r2SCAN gives W2FePt (I4/mmm) a field gradient's asymmetry (W) of 0.00, a field gradient Vzz (Fe) of -9.26 ×10²¹ V/m² and a field gradient's asymmetry (Fe) of 0.00.